{"compound": "Bi2 In1 Mg1 Mn4 Pd8", "space_group": "C2/m", "method": "PBEsol+DMFT", "largest long-lived d-shell local moment in the paramagnetic state [Bohr magnetons]": 3.981, "max. d-shell μ_inst [Bohr magnetons]": 4.055}
{"compound": "Fe5 Ge1 Pd6", "space_group": "Immm", "method": "PBEsol+DMFT", "largest long-lived d-shell local moment in the paramagnetic state [Bohr magnetons]": 2.789, "max. d-shell μ_inst [Bohr magnetons]": 2.924}